When the Fe-Pt-Cu compound FePtCu (Imm2) is calculated with PET-OMat-S (machine-learned potential), the volume of the unit cell (Z = 2) is 79.89 Å³ and the volume per atom is 13.32 Å³. We ran MACE-MPA-0 (machine-learned potential) on O8 Si3 Sn1 (C2/m) and found that its conventional cell volume is 218.6 Å³ and its number of formula units Z is 2. When the calcium silver selenide CaAg2Se2 (P-3m1) is calculated with revTPSS, the conventional cell volume (Z = 1) is 114.2 Å³. When ordered Ba0.5Ca0.5F2 (R-3m) is calculated with GGA-PBEsol, the unit cell volume (hexagonal axes) is 296.3 Å³, the number of atoms in the cell is 18 and the volume per atom is 16.46 Å³. We ran r2SCAN+rVV10 on the cesium lanthanum actinium sulfide Cs3La2AcS6 (C2/m) and found that its volume of the conventional unit cell is 793.2 Å³ and its number of atoms in the cell is 24. We ran r²SCAN on the lanthanum indium silver sulfide LaIn4AgS8 (R3m) and found that its conventional cell volume (hexagonal axes) is 1025 Å³ and its number of formula units Z is 3. When Ge1 La2 O7 Si1 (Cm) is calculated with GGA-PBEsol, the volume of the unit cell is 332.1 Å³ and the number of formula units Z is 2. We ran r2SCAN+rVV10 on Cs2Ta2Te3S3 (Cm) and found that its cell volume V is 761.6 Å³ and its number of formula units Z is 2. When PdZnF6 (R-3) is calculated with PET-OMat-S+D3(BJ) (machine-learned potential), the unit cell volume (hexagonal axes, Z = 3) is 297.8 Å³. When the lead zinc selenide PbZn4Se5 (I4/mmm) is calculated with GGA-PBEsol, the unit cell volume is 412.0 Å³ and the number of formula units Z is 2. When the Ti-Zn-Al-Ga compound Ti4Zn2Al3Ga3 (Cm) is calculated with GGA-PBEsol, the cell volume V is 362.4 Å³, the number of formula units Z is 2 and the volume per atom is 15.10 Å³. We ran r2SCAN+U on RbCoF4 (Cmcm) and found that its cell volume (Z = 4) is 434.2 Å³. When the vanadium tungsten oxide V2WO7 (P21) is calculated with r2SCAN+U+rVV10, the volume of the unit cell is 848.0 Å³ and the number of atoms in the cell is 80. When ordered Hf0.75Ti0.25Si2 (C222) is calculated with PET-OMat-S (machine-learned potential), the cell volume V (24 atoms) is 378.5 Å³. We ran r²SCAN on the Mg-Sc-Zr compound MgSc4Zr (P4/mmm) and found that its unit cell volume (6 atoms) is 144.5 Å³. We ran DFT-LDA on the Hf-Mn-Ir-Sn compound HfMnIrSn (F-43m) and found that its unit cell volume (16 atoms) is 246.2 Å³.